First-principles data

r2SCAN predicts that monoclinic SnCdSSe (space group P2/m, monoclinic) (biaxial ε∥ = -2.4%, (001) plane) has a longest distance from Cd to its first shell of neighbours of 2.837 Å and a strain normal to the (001) plane of 2.435 %.